[MS-PBEl] AlIr2W (P4/mmm): unit cell volume (Z = 1) = 56.23 Å³, volume per atom = 14.06 Å³
[r2SCAN] CrF3 (chromic fluoride) (R-3c): unit cell volume (hexagonal axes) = 276.0 Å³, number of atoms in the cell = 24
[PET-MAD-S 1.6 (machine-learned potential)] AsCdCs (P4/nmm): unit cell volume (6 atoms) = 191.5 Å³, volume per atom = 31.92 Å³
[LDA] zircon-type lutetium(III) phosphate: unit cell volume (24 atoms) = 267.6 Å³